DFT results

* BaYAuS3 [Cmcm], Y vacancy, in the growth that favours it most: r2SCAN with HSE06 band edges (remark: further charges may be stable; By its imaginary polar vibration the perfect crystal would distort at 0 K, and these numbers are for the undistorted form) ΔHf (EF = E_VBM + Eg/2) -1.14 eV
* pyrite-type stannic oxide [Pa-3], hydrogen at an interstitial site (H_{i}), Δμ at the growth limit of lowest defect ΔHf: r2SCAN with HSE06 band edges ΔHf (EF = E_VBM + Eg/2) -1.07 eV
* monoclinic C14H14BrNO5 [P2_1], missing bromine atom (VBr), assuming phase equilibrium with the bulk decomposition products: r2SCAN+rVV10 with HSE06 band edges ΔHf (EF = E_VBM + Eg/2) 1.38 eV
* zinc-blende aluminum arsenide, hydrogen at an interstitial site (H_{i}), Δμ at the growth limit of lowest defect ΔHf: r2SCAN with HSE06 band edges ΔHf (EF = E_VBM + Eg/2) 2.13 eV
* moganite (silicon dioxide) [C2/c], interstitial silicon (Si_{i}), Δμ at the growth limit of lowest defect ΔHf: r2SCAN with HSE06 band edges (remark: further charges may be stable) ΔHf (EF = E_VBM + Eg/2) 5.33 eV
* ilmenite-type magnesium metatitanate, nickel atom occupying a magnesium lattice site (NiMg), Δμ at the growth limit of lowest defect ΔHf: r2SCAN with HSE06 band edges (remark: further charges may be stable) ΔHf (EF = E_VBM + Eg/2) 0.07 eV
* orthorhombic dicalcium plumbide (Ca2Pb) [Pnma], antimony atom occupying a lead lattice site (SbPb), Δμ at the growth limit of lowest defect ΔHf: r2SCAN with HSE06 band edges (remark: further charges may be stable) ΔHf (EF = E_VBM + Eg/2) 0.22 eV
* X2-Y2SiO5 [C2/c], Pm on Y's site, site 8f at 0.04 0.24 0.47, in the growth that favours it most: r2SCAN with HSE06 band edges (remark: further charges may be stable) ΔHf (EF = E_VBM + Eg/2) -0.04 eV
* Ca2Bi2Se5 [P-3m1], Li on Ca's site, in the growth that favours it most: r2SCAN+rVV10 with HSE06 band edges ΔHf (EF = E_VBM + Eg/2) -0.21 eV
* rhombohedral In1 O3 Sc1 [R-3], holmium atom occupying an indium lattice site (HoIn), Δμ at the growth limit of lowest defect ΔHf: r2SCAN with HSE06 band edges ΔHf (EF = E_VBM + Eg/2) 0.18 eV
* Mg2CdSe3 [Cc], Al on Mg's site, site 4a at 0 0.08 0, in the growth that favours it most: r2SCAN+rVV10 with HSE06 band edges ΔHf (EF = E_VBM + Eg/2) -0.43 eV
* monoclinic H8 O8 Pt1 Sr2 [P2_1/c], missing oxygen atom (VO), 4e (0.44, 0.73, 0.47), under optimal growth conditions for forming this defect: r2SCAN with HSE06 band edges (remark: further charges may be stable) ΔHf (EF = E_VBM + Eg/2) 2.55 eV
* orthorhombic yttrium(III) sulfide (Y2S3) [Pnma], missing yttrium atom (VY), 4c site (0.19, 0.25, 0.5), most favorable growth conditions for this defect: r2SCAN with HSE06 band edges (remark: further charges may be stable) ΔHf (EF = E_VBM + Eg/2) 2.07 eV
* triclinic P4 Pr3 Rb3 S16 [P-1], barium atom occupying a rubidium lattice site (BaRb), most favourable growth environment for this defect, position 2i, (x, y, z) = (0.23, 0.42, 0.65): r2SCAN+rVV10 with HSE06 band edges (remark: further charges may be stable) ΔHf (EF = E_VBM + Eg/2) 0.54 eV
* trigonal Mg3 Nb6 O11 [P-3m1], missing oxygen atom (VO), 2d position, fractional coordinates 1/3, 2/3, 0.81, growth conditions that best promote this defect: r2SCAN with HSE06 band edges ΔHf (EF = E_VBM + Eg/2) 0.90 eV
* cubic Hf3N4 [I-43d], Al on Hf's site, in equilibrium with the phases into which the crystal would decompose: r2SCAN with HSE06 band edges (remark: further charges may be stable) ΔHf (EF = E_VBM + Eg/2) 2.24 eV
* Rb3Tl2I5 [C2/m], Pb on Tl's site, in the growth that favours it most: r2SCAN+rVV10 with HSE06 band edges ΔHf (EF = E_VBM + Eg/2) 0.31 eV
* rhombohedral antimony triiodide, missing antimony atom (VSb), assuming phase equilibrium with the bulk decomposition products: r2SCAN+rVV10 with HSE06 band edges (remark: further charges may be stable) ΔHf (EF = E_VBM + Eg/2) 0.75 eV
* wurtzite beryllium selenide, aluminum atom occupying a beryllium lattice site (AlBe), Δμ at the growth limit of lowest defect ΔHf: r2SCAN with HSE06 band edges ΔHf (EF = E_VBM + Eg/2) 0.76 eV
* rutile GeO2 [P42/mnm], As on Ge's site, in the growth that favours it most: r2SCAN with HSE06 band edges (remark: further charges may be stable) ΔHf (EF = E_VBM + Eg/2) -0.14 eV
* orthorhombic Mg1 O6 Pd1 Pt2 [Cmmm], fluorine atom occupying an oxygen lattice site (FO), 4j site at (0, 0.15, 0.5), in equilibrium with the host's decomposition products: r2SCAN with HSE06 band edges (remark: further charges may be stable) ΔHf (EF = E_VBM + Eg/2) 1.95 eV
* 2H-tungsten disulphide [P6_3/mmc], tungsten on the sulfur site (WS), Δμ at the growth limit of lowest defect ΔHf: r2SCAN+rVV10 with HSE06 band edges ΔHf (EF = E_VBM + Eg/2) 5.05 eV
* Mg4CdS5 [I-4m2], Cd vacancy, in the growth that favours it most: r2SCAN with HSE06 band edges ΔHf (EF = E_VBM + Eg/2) 2.06 eV
* rhombohedral B1 Cl2 K1 O3 Zn2 [R32], lithium atom occupying a zinc lattice site (LiZn), Δμ at the growth limit of lowest defect ΔHf: r2SCAN with HSE06 band edges (remark: further charges may be stable) ΔHf (EF = E_VBM + Eg/2) 0.48 eV